DFT results

## tetragonal WRu4Al3 intermetallic (space group I4/mmm)
DFT (r2SCAN) results
unit cell volume: 218.6 Å³
number of atoms in the cell: 16

## orthorhombic Mn4NiRhGaSi (space group Pmm2)
DFT (r2SCAN) results
unit cell volume (Z = 1): 102.8 Å³

## tetragonal MnFe3N (manganese iron nitride) (space group P4/mmm)
SevenNet-l3i5 (machine-learned potential) results
unit cell volume: 52.25 Å³
number of atoms in the cell: 5
volume per atom: 10.45 Å³

## LaHfAs2 (space group R-3m)
rMS-RPBEl results
unit cell volume (hexagonal axes, 12 atoms): 285.2 Å³
volume per atom: 23.76 Å³

## tetragonal Y4FeZn3 intermetallic (space group P4/mmm)
hybrid DFT (HSE06) results
remark: doubtful: the cell isn't fully relaxed
unit cell volume (8 atoms): 185.0 Å³

## LiMgZnBeScSe5 (space group Pm)
DFT (r2SCAN) results
unit cell volume: 423.6 Å³
number of formula units Z: 2

## trigonal PbSi3C2Ge2 (space group P3m1)
rVV10 results
unit cell volume: 137.4 Å³
number of atoms in the cell: 8

## RhCo (space group P4/mmm)
DFT (LDA) results
unit cell volume (Z = 1): 23.06 Å³
volume per atom: 11.53 Å³

## TlYS2 (space group R-3m)
DFT (PBE) results
unit cell volume (hexagonal axes, 12 atoms): 318.4 Å³

## monoclinic Y5Ru4Si14 (yttrium ruthenium silicide) (space group P21/c)
DFT (r2SCAN) results
unit cell volume: 801.8 Å³
number of formula units Z: 2

## AuCdSn8 (space group C222)
PET-OMat-S (machine-learned potential) results
unit cell volume (Z = 2): 546.3 Å³

## hexagonal La2IrSi3 (lanthanum iridium silicide) (space group P6/mmm)
DFT (r2SCAN) results
unit cell volume (Z = 2): 260.9 Å³
volume per atom: 21.74 Å³